{"formula": "Mg4CoNiO6", "sg": "C2/m", "xc": "r²SCAN", "net magnetization [μB/atom]": 0.4}
{"formula": "Sc2HfS4", "sg": "Cmmm, No. 65", "case": "neutral interstitial H atom, 28-atom host supercell", "xc": "v2-sregTM", "N(E) within ~0.4 eV of EF [states/eV per atom]": 0.392}
{"formula": "Sc6Rh5Ge", "sg": "Immm", "xc": "r²SCAN", "average Bader volume of Sc [Å^3]": 10.3, "average Bader volume of Rh [Å^3]": 23.6, "average Bader volume of Ge [Å^3]": 23.2}
{"formula": "Ce3WO6Cl3", "sg": "P63/m, No. 176", "xc": "r2SCAN+U shifted to the HSE06 gap", "refractive index for 589 nm light polarised normal to the c axis": 2.09, "c-axis refractive index at 589 nm": 2.18}
{"formula": "LaMgPd", "sg": "Pnma", "xc": "r²SCAN", "imaginary part of the interband dielectric function at 3 eV": 8.7, "imaginary part of the interband dielectric function at 5 eV": 5.5}
{"formula": "K3Ag3MgBr8", "sg": "R-3m", "xc": "HSE", "calculated minimum direct band gap [eV]": 3.97, "calculated band gap in the presence of spin-orbit coupling [eV]": 3.79}
{"formula": "TaTe2Cl6", "sg": "P-1, No. 2", "xc": "r2SCAN+rVV10", "main component Vzz of the EFG tensor at Ta [×10²¹ V/m²]": 11.3, "Ta-site field-gradient asymmetry parameter": 0.32, "magnitude of the Ta quadrupole coupling constant [MHz]": 869, "frequency of the uppermost Ta NQR line [MHz]": 184}
{"formula": "CrAsSe", "sg": "Pca21, No. 29", "xc": "r²SCAN", "bulk modulus [GPa]": 90}
{"formula": "LaAl4Am3O12", "sg": "C2", "xc": "r²SCAN", "formation energy [eV per atom]": -3.4}
{"formula": "PbSnTe2", "sg": "P4/mmm, No. 123", "case": "119Sn Mössbauer spectroscopy", "xc": "r2SCAN+rVV10", "isomer shift at Sn nuclei (CaSnO3 or SnO2 standard) [mm/s]": 3.55, "Sn Mössbauer ΔEQ [mm/s]": -0.01, "main component Vzz of the EFG tensor at Sn [×10²¹ V/m²]": 0.146, "Sn-site field-gradient asymmetry parameter": 0.00}
{"formula": "CdV2O6 (cadmium metavanadate)", "sg": "Cmce, No. 64", "xc": "r2SCAN+D4", "formation energy [eV per atom]": -2.3}
{"formula": "Ca3Cu2Ge3", "sg": "Cmcm, No. 63", "xc": "r²SCAN", "average Bader volume of Ca [Å^3]": 14.1, "average Bader volume of Cu [Å^3]": 18.6, "average Bader volume of Ge [Å^3]": 27.8}